Simulation summary

Q: What does r2SCAN give for BaAg3(PO4)2 (#12)?
A: The unit cell volume is 380.8 Å³, the number of formula units Z is 2 and the volume per atom is 13.60 Å³.

Task: estimate the PET-OMat-S (machine-learned potential) result for PtNi3Ge4 (P4/mmm).
Answer: unit cell volume (Z = 1) 111.6 Å³